r2SCAN gives Nb4TaC5 (Immm) (remark: metallic, and in good metals electrons carry most of the heat) a B/G of 1.47, a longitudinal wave velocity of 8.18 km/s, a sound velocity vT (shear mode) of 4.89 km/s, a vm of 5.41 km/s, a Debye temp. of 720 K and a minimum lattice thermal conductivity of 2.0 W/mK. r2SCAN+rVV10 gives C4H18B10N2 (C2/c) a B/G of 1.73, a longitudinal wave velocity of 4.56 km/s, a sound velocity vT (shear mode) of 2.61 km/s, a vm of 2.90 km/s, a Debye temp. of 423 K and a minimum lattice thermal conductivity of 1.3 W/mK. r2SCAN predicts that RhRuTaGe (I-4m2) (remark: metallic, and in good metals electrons carry most of the heat) has a B/G of 3.80, a longitudinal wave velocity of 5.15 km/s, a sound velocity vT (shear mode) of 2.27 km/s, a vm of 2.56 km/s, a Debye temp. of 312 K and a minimum lattice thermal conductivity of 0.90 W/mK. r2SCAN gives Co3RhAs4 (Pm) (remark: metallic, and in good metals electrons carry most of the heat) a B/G of 1.99, a longitudinal wave velocity of 5.57 km/s, a sound velocity vT (shear mode) of 3.05 km/s, a vm of 3.40 km/s, a Debye temp. of 422 K and a minimum lattice thermal conductivity of 1.1 W/mK. r2SCAN gives CuPtLaGe2 (P4/nmm) (remark: metallic, and in good metals electrons carry most of the heat) a B/G of 2.33, a longitudinal wave velocity of 4.40 km/s, a sound velocity vT (shear mode) of 2.30 km/s, a vm of 2.57 km/s, a Debye temp. of 287 K and a minimum lattice thermal conductivity of 0.70 W/mK. r2SCAN+rVV10 gives CdMgTeSe (I212121) a B/G of 3.17, a longitudinal wave velocity of 3.71 km/s, a sound velocity vT (shear mode) of 1.75 km/s, a vm of 1.97 km/s, a Debye temp. of 188 K and a minimum lattice thermal conductivity of 0.41 W/mK. r2SCAN gives Al5Mn2Zr (I4/mmm) (remark: metallic, and in good metals electrons carry most of the heat) a B/G of 1.08, a longitudinal wave velocity of 7.01 km/s, a sound velocity vT (shear mode) of 4.51 km/s, a vm of 4.96 km/s, a Debye temp. of 594 K and a minimum lattice thermal conductivity of 1.4 W/mK. r2SCAN gives Cu2Sc3 (P4/mmm) (remark: metallic, and in good metals electrons carry most of the heat) a B/G of 1.91, a longitudinal wave velocity of 5.45 km/s, a sound velocity vT (shear mode) of 3.02 km/s, a vm of 3.37 km/s, a Debye temp. of 378 K and a minimum lattice thermal conductivity of 0.91 W/mK. r2SCAN gives Co3Fe3Ge2 (Pmmm) (remark: metallic, and in good metals electrons carry most of the heat) a B/G of 2.00, a longitudinal wave velocity of 6.07 km/s, a sound velocity vT (shear mode) of 3.32 km/s, a vm of 3.71 km/s, a Debye temp. of 487 K and a minimum lattice thermal conductivity of 1.4 W/mK. r2SCAN+rVV10 gives C8H20Cu4N2O18P4 (P-1) a B/G of 2.13, a longitudinal wave velocity of 4.90 km/s, a sound velocity vT (shear mode) of 2.64 km/s, a vm of 2.94 km/s, a Debye temp. of 415 K and a minimum lattice thermal conductivity of 1.3 W/mK. r2SCAN predicts that Cu2LaCa (P21/m) (remark: metallic, and in good metals electrons carry most of the heat) has a B/G of 2.74, a longitudinal wave velocity of 3.50 km/s, a sound velocity vT (shear mode) of 1.73 km/s, a vm of 1.94 km/s, a Debye temp. of 199 K and a minimum lattice thermal conductivity of 0.46 W/mK. r2SCAN gives Zn2CuTi (P4/mmm) (remark: metallic, and in good metals electrons carry most of the heat) a B/G of 1.99, a longitudinal wave velocity of 5.34 km/s, a sound velocity vT (shear mode) of 2.93 km/s, a vm of 3.27 km/s, a Debye temp. of 405 K and a minimum lattice thermal conductivity of 1.1 W/mK. r2SCAN gives GaMoTaTi (P4mm) (remark: metallic, and in good metals electrons carry most of the heat) a B/G of 2.03, a longitudinal wave velocity of 5.39 km/s, a sound velocity vT (shear mode) of 2.94 km/s, a vm of 3.28 km/s, a Debye temp. of 386 K and a minimum lattice thermal conductivity of 0.98 W/mK. r2SCAN predicts that GaMnY3S7 (P63) has a B/G of 1.64, a longitudinal wave velocity of 5.25 km/s, a sound velocity vT (shear mode) of 3.04 km/s, a vm of 3.38 km/s, a Debye temp. of 365 K and a minimum lattice thermal conductivity of 0.83 W/mK. r2SCAN predicts that ScV6Ge6 (P6/mmm) (remark: metallic, and in good metals electrons carry most of the heat) has a B/G of 1.43, a longitudinal wave velocity of 6.66 km/s, a sound velocity vT (shear mode) of 4.01 km/s, a vm of 4.43 km/s, a Debye temp. of 535 K and a minimum lattice thermal conductivity of 1.3 W/mK. r2SCAN predicts that AlZn5 (Amm2) (remark: metallic, and in good metals electrons carry most of the heat) has a B/G of 4.24, a longitudinal wave velocity of 3.87 km/s, a sound velocity vT (shear mode) of 1.64 km/s, a vm of 1.85 km/s, a Debye temp. of 224 K and a minimum lattice thermal conductivity of 0.66 W/mK. r2SCAN predicts that ZnMn2 (I4/mmm) (remark: metallic, and in good metals electrons carry most of the heat) has a B/G of 1.65, a longitudinal wave velocity of 4.68 km/s, a sound velocity vT (shear mode) of 2.71 km/s, a vm of 3.01 km/s, a Debye temp. of 369 K and a minimum lattice thermal conductivity of 0.96 W/mK. r2SCAN predicts that Al4Mg3 (R-3m) (remark: metallic, and in good metals electrons carry most of the heat) has a B/G of 2.66, a longitudinal wave velocity of 5.78 km/s, a sound velocity vT (shear mode) of 2.89 km/s, a vm of 3.24 km/s, a Debye temp. of 360 K and a minimum lattice thermal conductivity of 0.89 W/mK. r2SCAN+rVV10 predicts that C13H7Cl3O3 (P-1) has a B/G of 2.01, a longitudinal wave velocity of 3.54 km/s, a sound velocity vT (shear mode) of 1.93 km/s, a vm of 2.16 km/s, a Debye temp. of 285 K and a minimum lattice thermal conductivity of 0.81 W/mK. r2SCAN gives Sc4C3 (I-43d) a B/G of 1.69, a longitudinal wave velocity of 7.44 km/s, a sound velocity vT (shear mode) of 4.28 km/s, a vm of 4.75 km/s, a Debye temp. of 596 K and a minimum lattice thermal conductivity of 1.6 W/mK. r2SCAN gives WNi12Zn3 (P4/mmm) (remark: metallic, and in good metals electrons carry most of the heat) a B/G of 2.24, a longitudinal wave velocity of 5.75 km/s, a sound velocity vT (shear mode) of 3.04 km/s, a vm of 3.40 km/s, a Debye temp. of 453 K and a minimum lattice thermal conductivity of 1.3 W/mK. r2SCAN predicts that La2C2Cl (C2/c) (remark: metallic, and in good metals electrons carry most of the heat) has a B/G of 2.04, a longitudinal wave velocity of 4.22 km/s, a sound velocity vT (shear mode) of 2.30 km/s, a vm of 2.56 km/s, a Debye temp. of 276 K and a minimum lattice thermal conductivity of 0.64 W/mK. r2SCAN+rVV10 gives ZrBaAs (P4/nmm) (remark: metallic, and in good metals electrons carry most of the heat) a B/G of 1.83, a longitudinal wave velocity of 2.99 km/s, a sound velocity vT (shear mode) of 1.68 km/s, a vm of 1.87 km/s, a Debye temp. of 175 K and a minimum lattice thermal conductivity of 0.35 W/mK. r2SCAN predicts that Mg2IrPd (P4/mmm) (remark: metallic, and in good metals electrons carry most of the heat) has a B/G of 2.00, a longitudinal wave velocity of 4.74 km/s, a sound velocity vT (shear mode) of 2.60 km/s, a vm of 2.90 km/s, a Debye temp. of 348 K and a minimum lattice thermal conductivity of 0.90 W/mK. r2SCAN predicts that Pd5Mn2Mg (I4/mmm) (remark: metallic, and in good metals electrons carry most of the heat) has a B/G of 2.66, a longitudinal wave velocity of 4.78 km/s, a sound velocity vT (shear mode) of 2.39 km/s, a vm of 2.68 km/s, a Debye temp. of 324 K and a minimum lattice thermal conductivity of 0.87 W/mK. r2SCAN gives RhNi4La (Cmmm) (remark: metallic, and in good metals electrons carry most of the heat) a B/G of 2.41, a longitudinal wave velocity of 5.14 km/s, a sound velocity vT (shear mode) of 2.66 km/s, a vm of 2.98 km/s, a Debye temp. of 362 K and a minimum lattice thermal conductivity of 0.97 W/mK. r2SCAN predicts that Al2IrTi3C (Fd-3m) (remark: metallic, and in good metals electrons carry most of the heat) has a B/G of 1.64, a longitudinal wave velocity of 7.06 km/s, a sound velocity vT (shear mode) of 4.10 km/s, a vm of 4.55 km/s, a Debye temp. of 564 K and a minimum lattice thermal conductivity of 1.5 W/mK. r2SCAN predicts that Cu2YO4 (C2/c) has a B/G of 2.45, a longitudinal wave velocity of 6.64 km/s, a sound velocity vT (shear mode) of 3.41 km/s, a vm of 3.82 km/s, a Debye temp. of 514 K and a minimum lattice thermal conductivity of 1.5 W/mK. r2SCAN gives Pd7Fe2 (Fmmm) (remark: metallic, and in good metals electrons carry most of the heat) a B/G of 2.97, a longitudinal wave velocity of 4.89 km/s, a sound velocity vT (shear mode) of 2.35 km/s, a vm of 2.65 km/s, a Debye temp. of 323 K and a minimum lattice thermal conductivity of 0.90 W/mK. r2SCAN gives Ca2IrPdP2 (Pmc21) (remark: metallic, and in good metals electrons carry most of the heat) a B/G of 2.33, a longitudinal wave velocity of 4.93 km/s, a sound velocity vT (shear mode) of 2.57 km/s, a vm of 2.88 km/s, a Debye temp. of 318 K and a minimum lattice thermal conductivity of 0.77 W/mK. r2SCAN+rVV10 predicts that SnLa3Sb (Cmmm) (remark: metallic, and in good metals electrons carry most of the heat) has a B/G of 1.80, a longitudinal wave velocity of 3.77 km/s, a sound velocity vT (shear mode) of 2.13 km/s, a vm of 2.37 km/s, a Debye temp. of 220 K and a minimum lattice thermal conductivity of 0.43 W/mK. r2SCAN gives NiMo2P3 (C2/m) (remark: metallic, and in good metals electrons carry most of the heat) a B/G of 1.88, a longitudinal wave velocity of 7.08 km/s, a sound velocity vT (shear mode) of 3.95 km/s, a vm of 4.40 km/s, a Debye temp. of 543 K and a minimum lattice thermal conductivity of 1.4 W/mK.